Calculated properties

Formula; Symmetry; Theory; Result
TlCa2SbTe4; Cmmm; DFT-r2SCAN; total magnetic moment 0.00 μB per formula unit
Ta3C2; R-3m; DFT-r2SCAN; total spin moment 0.00 μB per formula unit